Formula  Space group  Method  Unit cell volume (4 atoms) [Å³]
Ir  Cmcm, orthorhombic  DFT-PBE  58.33